Crystal	Space group	Theory	Unit cell volume [Å³]	Number of formula units Z
tetragonal CuHfP2	P4/nmm	r2SCAN	118.2	2